First-principles data

r2SCAN gives KTmO2 in R-3m, no. 166 (remark: 4f moments left out) a total magnetic moment per formula unit of 0.00 μB. r2SCAN+U gives FeTaV2O8 in Cm, no. 8 a total magnetic moment per formula unit of 0.00 μB. r2SCAN gives TlReO4 in Cmcm, no. 63 a total magnetic moment per formula unit of 0.00 μB. r2SCAN+rVV10 predicts that Rb3AuSi4 in Pmmn, no. 59 has a total magnetic moment per formula unit of 0.00 μB.